PBEsol+DMFT predicts that Fe5CoNi (space group R3m) has an electronic heat capacity coefficient of 58.268 mJ/(mol K²). r²SCAN predicts that Ir$_2$SrTiZr (space group I-4m2) has an energy above hull (E$_{hull}$) of 87 meV/atom, an energy of cohesion of 6.00 eV/atom, a Fermi-level density of states of 0.81 per eV per atom, an unrenormalised electronic heat capacity coefficient of 9.50 mJ/(mol K²), a ρ of 9.36 g/cm^3 and a formation energy per atom including spin-orbit coupling of -0.710 eV/atom. r²SCAN gives B$_2$InY$_2$ (space group Cmmm) an energy above hull (E$_{hull}$) of 56 meV/atom, an energy of cohesion of 5.19 eV/atom, a Fermi-level density of states of 0.52 per eV per atom, an unrenormalised electronic heat capacity coefficient of 6.10 mJ/(mol K²) and a ρ of 5.67 g/cm^3. r²SCAN+rVV10 predicts that glassy Sn-Ga-Mg-O (cation ratio Sn:Ga:Mg = 71:16:13) (remark: a learned potential made the glass) has a vibrational entropy at 300 K of 2.31 k_B per atom and a phonon zero-point energy of 69.6 meV/atom.